First-principles data

SevenNet-l3i5 (machine-learned potential) gives Mo2O12TeW (I4mm) a volume of the unit cell of 458.5 Å³ and a number of formula units Z of 2.

GFN1-xTB (tight binding) predicts that AlIn3N4 (Pm) has a unit-cell volume of 128.4 Å³ and a number of formula units Z of 1.

r2SCAN meta-GGA gives Pd6SiY2 (R-3m) a conventional cell volume (hexagonal axes) of 472.7 Å³, a number of formula units Z of 3 and a volume per atom of 17.51 Å³.

r2SCAN meta-GGA predicts that BPd8 (Pmmm) has a volume of the unit cell of 128.2 Å³, a number of formula units Z of 1 and a volume per atom of 14.24 Å³.